Rb3RhH6 in Fm-3m; HSE06; calculated direct band gap: 4.56 eV
SbTeCl in P3m1; HSE06; calculated direct band gap: 1.53 eV
dilithium hexafluorozirconate in P-31m; HSE06; calculated direct band gap: 9.13 eV
ordered Mg0.5Zn0.5O2H2 in P-3m1; HSE06+D3; calculated direct band gap: 5.23 eV; ρ: 3.34 g/cm^3
PbBiInSe3 in P3m1; r²SCAN; calculated direct band gap: 0.15 eV
SrTaAsS in P6_3mc; HSE06; calculated direct band gap: 0.72 eV
CuSi2O5 in Imm2; r²SCAN+rVV10; calculated direct band gap: 2.09 eV
ordered SnSe0.5S0.5 in R3m; HSE06; calculated direct band gap: 0.38 eV
AgAsS2 in P2_1; PBE; calculated direct band gap: 0.99 eV [experiment: AgAsS2 (phase not stated): smallest direct gap = 2.14 eV (293 K, photoconductivity spectral maximum)]
C2H6O4N2S in C2, no spin; r²SCAN+D4; calculated direct band gap: 3.85 eV
Rb2K2BeAs2 in R-3m; r²SCAN+rVV10; calculated direct band gap: 1.37 eV
CsRbNa2H4 in P4mm; HSE06; calculated direct band gap: 3.99 eV
RaPb4WO8 in I-4; r²SCAN; calculated direct band gap: 3.23 eV
Sr3CuRu2O9 in C2/c; HSE06; calculated direct band gap: 2.35 eV; ρ: 6.14 g/cm^3
YBr3(ClO2)2 in P-1; HSE06; calculated direct band gap: 2.58 eV
NaZnH3 in C2/c; HSE06; calculated direct band gap: 4.53 eV